compound	space group	method	electrons per atom (filled shells, Hf 5d)	band centre from the Fermi level (filled shells, Hf 5d) [eV]	electrons per atom (filled shells, Fe 3d)	band centre from the Fermi level (filled shells, Fe 3d) [eV]
HfFe	Pm-3m	DFT-r2SCAN	3.1	-2.35	7.0	-1.57